DFT results

Compound & Symmetry & Theory & Result \\
\hline
Rh3Ir5 & P4/mmm, no. 123 & r2SCAN & conventional cell volume 112.2 Å³; number of atoms in the cell 8 \\
Fe2Co3Pt2Ni & I-4m2, no. 119 & r2SCAN & volume of the unit cell 197.3 Å³; number of atoms in the cell 16 \\
thorium disilicide & I4/mmm, no. 139 & PET-OMat-S (machine-learned potential) & volume of the unit cell (6 atoms) 121.6 Å³; volume per atom 20.27 Å³ \\
SrNiTeO6 & P312 & HSE06 & conventional cell volume 118.2 Å³; number of atoms in the cell 9 \\
Li4PtAg & P-3m1, no. 164 & r2SCAN & unit cell volume 86.94 Å³; number of atoms in the cell 6 \\
Pt2Cu & I4/mmm & PBEsol & unit-cell volume (Z = 2) 83.06 Å³ \\
MgScSe2 & P4/mmm & PET-OMat-S (machine-learned potential) & unit-cell volume (4 atoms) 83.49 Å³ \\
CrFe2 & P-3m1 & r2SCAN & volume of the unit cell (Z = 1) 34.35 Å³; volume per atom 11.45 Å³ \\
silver antimony telluride & Fd-3m, no. 227 & PBEsol & volume of the conventional unit cell 1728 Å³; number of formula units Z 16 \\
Sc8MgRu12Sn3 & I4/mmm, no. 139 & r2SCAN & volume of the unit cell 772.8 Å³; number of formula units Z 2 \\
rock-salt HfC & Fm-3m & AM05 & cell volume V 97.25 Å³; number of atoms in the cell 8 \\
Nb5Ag & Cmmm, no. 65 & PET-MAD-S 1.6 (machine-learned potential) & volume of the conventional unit cell (Z = 2) 215.0 Å³ \\